First-principles data

Formula  Symmetry  Case  Method  Result
wurtzite beryllium oxide  -  ε_[11-20] = -1%, uniaxial  PBEsol on HSE06 bands + spin-orbit coupling  direction-averaged μ_e at room temperature 449.7 cm2/V·s; electron mobility along the stress direction at room temperature 432.2 cm2/V·s; electron mobility μ_e at room temperature averaged over directions normal to the stress axis 458.4 cm2/V·s
wurtzite MgTe  P63mc  -  PBEsol on HSE06 bands + spin-orbit coupling  direction-averaged μ_e at room temperature 422.5 cm2/V·s; electron mobility perpendicular to the c axis at room temperature 420.9 cm2/V·s; μ_e along c at room temperature 425.6 cm2/V·s; average in-plane electron mobility at room temperature (strain plane) 420.9 cm2/V·s; electron mobility perpendicular to the strained plane at room temperature 425.6 cm2/V·s; directionally averaged hole mobility at room temperature 28.02 cm2/V·s